Computed values

At the r2SCAN level, IrRu$_{2}$Sc$_{3}$ (space group P$\bar{3}$m1, No. 164) shows a unit cell volume (Z = 2) of 196.0 Å³ and a volume per atom of 16.33 Å³.